Im-3m Nb(110) on Pnma SrZrO3(001) by r2SCAN+rVV10 (remark: this method failed a lab check: work of separation) → work of separation 2.00 J/m²
Fm-3m Al(110) on R3m RbIO3(11-20) by r2SCAN+rVV10 (remark: this method failed a lab check: work of separation) → work of separation 2.37 J/m²
CdSnAs₂(101) on top of CaMg₂N₂(0001) by r2SCAN+rVV10 → work of separation 0.661 J/m², shortest interatomic distance across the interface 1.97 angstrom, interface dipole Δ 2.16 eV
V₃B₂(100) on top of InGaSb₂(100) [zincblende (110)] by r2SCAN+rVV10 (remark: this method failed a lab check: work of separation) → work of separation 2.38 J/m²
LaPd₃(100) on top of Cu(100), fit 4 by r2SCAN+rVV10 → work of separation 3.50 J/m², shortest interatomic distance across the interface 2.52 angstrom, contact potential Vc 0.298 eV
triclinic HfZrO₄(001) [baddeleyite (001)] on top of SrSb₂O₆(10-12) by r2SCAN+rVV10 → work of separation 1.67 J/m², shortest interatomic distance across the interface 1.97 angstrom, interface dipole Δ -0.07 eV
P-3m1 MgI2(0001) on P-6m2 InSe(0001) by r2SCAN+rVV10 → work of separation 0.228 J/m², shortest interatomic distance across the interface 4.03 angstrom, interface dipole Δ -0.162 eV
BaAg₅(11-21) on top of AlGaN₂(100) [wurtzite (11-20)] by r2SCAN+rVV10 (remark: this method failed a lab check: work of separation) → work of separation 1.32 J/m²
hexagonal MoTe₂(0001) on top of zinc-blende BN(110) by r2SCAN+rVV10 → work of separation 0.314 J/m², shortest interatomic distance across the interface 3.54 angstrom, interface dipole Δ 0.0274 eV
ThNiSn(110) on top of GaAs(110) by r2SCAN+rVV10 → work of separation 1.61 J/m², shortest interatomic distance across the interface 2.40 angstrom, interface dipole Δ -1.15 eV
Ir₃Ge₇(110) on top of SrAg₅(10-10) by r2SCAN+rVV10 → work of separation 2.03 J/m², shortest interatomic distance across the interface 2.55 angstrom, contact potential Vc 1.57 eV
W(110) bonded to Ni₂Si(210) by r2SCAN+rVV10 → work of separation 4.79 J/m², work of adhesion (limited to the metal's work of cohesion) 4.79 J/m², contact angle (CA) 77 deg, interfacial distance 1.89 angstrom
P21/m V2O5(001) on Pbcn MgTe2O5(010) by r2SCAN+rVV10 → work of separation 0.447 J/m², shortest interatomic distance across the interface 2.05 angstrom, interface dipole Δ 1.20 eV
Sb(0001) bonded to diamond-structured C(111) by r2SCAN+rVV10 (remark: this method failed its lab check) → work of separation 0.30 J/m², work of adhesion (limited to the metal's work of cohesion) 0.30 J/m², contact angle (CA) 90 deg; vs measured: Sb on C (diamond): work of adhesion 0.18 J/m² (liquid metal, contact angle)
K(110) bonded to Pb-terminated PbTiO₃(100) by r2SCAN+rVV10 (remark: this method failed its lab check) → work of separation 0.50 J/m², work of adhesion (limited to the metal's work of cohesion) 0.26 J/m², contact angle (CA) 0 deg
Pm-3m NbIr3(111) on P63/mmc Cr2AlC(0001) by r2SCAN+rVV10 → work of separation 6.31 J/m², shortest interatomic distance across the interface 2.61 angstrom, contact potential Vc 0.54 eV
P4/nmm NdOCl(001) on F-43m GaP(110) by r2SCAN+rVV10 → work of separation 0.184 J/m², shortest interatomic distance across the interface 3.45 angstrom, interface dipole Δ -0.0176 eV
TaNi₂(001) on top of cubic CdSe(100) by r2SCAN+rVV10 (remark: this method failed a lab check: work of separation) → work of separation 2.25 J/m²
TiB₂(10-11) on top of BiSe₂(100) by r2SCAN+rVV10 (remark: this method failed a lab check: work of separation) → work of separation 2.09 J/m²
In(101) bonded to N-terminated tungsten carbide-structured TaN(0001) by r2SCAN+rVV10 → work of separation 2.12 J/m², work of adhesion (limited to the metal's work of cohesion) 1.03 J/m², contact angle (CA) 0 deg, interfacial distance 1.66 angstrom
Li₂O(111) on top of AgCoO₂(0001) by r2SCAN+rVV10 → work of separation 1.03 J/m², shortest interatomic distance across the interface 2.16 angstrom, interface dipole Δ -2.87 eV
Fm-3m Au(100) on Amm2 BaTiO3(100) by r2SCAN+rVV10 (remark: this method failed a lab check: work of separation) → work of separation 0.992 J/m²
cubic La(111) on top of AuSn₄(001) by r2SCAN+rVV10 → work of separation 2.10 J/m², shortest interatomic distance across the interface 3.12 angstrom, contact potential Vc -0.921 eV
GaP(110) on top of PdS(101), fit 2 by r2SCAN+rVV10 → work of separation 1.37 J/m², shortest interatomic distance across the interface 2.25 angstrom, interface dipole Δ -0.479 eV